Computed values

SrMgZn2H4F4 (Cmmm) / PET-MAD-S 1.6+D3(BJ) (machine-learned potential) (remark: doubtful: the cell and its end members may not have kept one structure) / enthalpy of mixing ΔH$_{mix}$ from the Cmmm end members SrMgZn$_2$F$_8$ and SrMgZn$_2$H$_8$: -9.820 meV/atom